DFT results

formula	space group	theory	result	observed
MgV6O5F19	P1	r2SCAN+U+rVV10	shear modulus 17.2 GPa; modulus of elasticity in tension 43.5 GPa; Poisson's coefficient ν 0.27; density 3.33 g cm⁻³; bulk modulus 29.8 GPa; universal anisotropic index 5.6	-
CuMoO3	C2/c	r2SCAN+U	shear modulus 76 GPa; modulus of elasticity in tension 204 GPa	-
Mn3Pt4Cu	Pmmm	r2SCAN	shear modulus 86.5 GPa; modulus of elasticity in tension 225 GPa; Poisson's coefficient ν 0.30; density 14.5 g cm⁻³; bulk modulus 188 GPa; universal anisotropic index 0.65	-
Mn3TeO6 (trimanganese tellurate)	R-3	r2SCAN+U	shear modulus 51.3 GPa; modulus of elasticity in tension 136 GPa; Poisson's coefficient ν 0.33; density 5.28 g cm⁻³; bulk modulus 129 GPa; universal anisotropic index 0.41	density = 5.31 g/cm³ (Mg3TeO6 type, X-ray density)
LiO2 (lithium superoxide)	Pbca	r2SCAN	shear modulus 22.8 GPa; modulus of elasticity in tension 58.4 GPa; Poisson's coefficient ν 0.28; density 2.25 g cm⁻³; bulk modulus 40.3 GPa; universal anisotropic index 2.9	-
Nb2ZnAl3	P63/mmc	r2SCAN	shear modulus 112 GPa; modulus of elasticity in tension 269 GPa; Poisson's coefficient ν 0.21; density 5.96 g cm⁻³; bulk modulus 154 GPa; universal anisotropic index 0.01	-
Ti2VIn	P4/mmm	r2SCAN	shear modulus 46 GPa	-
MgZr3N	Cmcm	r2SCAN	shear modulus 66.0 GPa; modulus of elasticity in tension 164 GPa; Poisson's coefficient ν 0.24; density 5.55 g cm⁻³; bulk modulus 103 GPa; universal anisotropic index 0.33	-
Sr2MgIr4Ga3	P-4m2	r2SCAN	shear modulus 42.1 GPa; modulus of elasticity in tension 113 GPa; Poisson's coefficient ν 0.34; density 10.2 g cm⁻³; bulk modulus 114 GPa; universal anisotropic index 0.22	-
SrPt2Si2	P4/nmm	r2SCAN	shear modulus 43.4 GPa; modulus of elasticity in tension 117 GPa; Poisson's coefficient ν 0.34; density 9.68 g cm⁻³; bulk modulus 125 GPa; universal anisotropic index 1.7	-
Ti5CO2N2	C2/m	r2SCAN	shear modulus 156 GPa; modulus of elasticity in tension 390 GPa	-
Fe3(BO3)2	Pnnm	r2SCAN+U	shear modulus 53.9 GPa; modulus of elasticity in tension 144 GPa; Poisson's coefficient ν 0.33; density 4.33 g cm⁻³; bulk modulus 143 GPa; universal anisotropic index 0.29	-
Zr3Te	I-4	r2SCAN	shear modulus 42.5 GPa; modulus of elasticity in tension 113 GPa; Poisson's coefficient ν 0.33; density 7.25 g cm⁻³; bulk modulus 111 GPa; universal anisotropic index 0.24	-
BaVP	P4/nmm	r2SCAN+rVV10	shear modulus 13.7 GPa; modulus of elasticity in tension 36.1 GPa; Poisson's coefficient ν 0.32; density 4.55 g cm⁻³; bulk modulus 32.4 GPa; universal anisotropic index 7.9	-
Zr5Si3N	P63/mcm	r2SCAN	shear modulus 109 GPa; modulus of elasticity in tension 265 GPa; Poisson's coefficient ν 0.22; density 6.04 g cm⁻³; bulk modulus 157 GPa; universal anisotropic index 0.02	-
Sc2NiIn	P4/mmm	r2SCAN	shear modulus 43.4 GPa; modulus of elasticity in tension 112 GPa; Poisson's coefficient ν 0.29; density 5.76 g cm⁻³; bulk modulus 89.4 GPa; universal anisotropic index 0.48	-
GaGeSbSe	P3m1	r2SCAN+rVV10	shear modulus 18.4 GPa; modulus of elasticity in tension 45.7 GPa; Poisson's coefficient ν 0.24; density 5.22 g cm⁻³; bulk modulus 22.7 GPa; universal anisotropic index 3.5	-
Pb16PdZr12Ti3O48	P1	r2SCAN	shear modulus 55 GPa; modulus of elasticity in tension 136 GPa	-
La2Au4GaSi3	P-4m2	r2SCAN	shear modulus 45.3 GPa; modulus of elasticity in tension 120 GPa; Poisson's coefficient ν 0.32; density 10.2 g cm⁻³; bulk modulus 112 GPa; universal anisotropic index 0.55	-
BaPt4Ga6	P-6m2	r2SCAN	shear modulus 43.5 GPa; modulus of elasticity in tension 117 GPa; Poisson's coefficient ν 0.35; density 11.3 g cm⁻³; bulk modulus 126 GPa; universal anisotropic index 0.36	-
Y4NiCr3O12	P-1	r2SCAN+U	shear modulus 97.7 GPa; modulus of elasticity in tension 252 GPa; Poisson's coefficient ν 0.29; density 5.78 g cm⁻³; bulk modulus 198 GPa; universal anisotropic index 0.11	-
Ti4Mn3Ru	P4/mmm	r2SCAN	shear modulus 73.8 GPa; modulus of elasticity in tension 183 GPa; Poisson's coefficient ν 0.24; density 6.79 g cm⁻³; bulk modulus 119 GPa; universal anisotropic index 0.23	-
Sc6CrRu5	Cmmm	r2SCAN	shear modulus 57.5 GPa; modulus of elasticity in tension 151 GPa; Poisson's coefficient ν 0.31; density 6.86 g cm⁻³; bulk modulus 135 GPa; universal anisotropic index 0.33	-
Zr2C	P-3m1	r2SCAN	shear modulus 51 GPa	-